First-principles data

CuAl2O4 (copper aluminate) [I4_1/amd, tetragonal], manganese replacing copper, 1 out of 4
functional: LDA+SOC
density of states within about 0.4 eV of the Fermi energy: 0.565 states/eV per atom
total spin moment ms of the cell: 5.802 μB
maximum local spin moment: 3.714 μB
max. abs. orbital moment on a single atom: 0.112 μB

a-Se-Ge (28 at.% Ge, balance Se)
functional: r²SCAN+rVV10
remark: a learned potential made the glass
harmonic specific heat at 500 K: 0.316 kJ/(kg K)
harmonic specific heat at 600 K: 0.318 kJ/(kg K)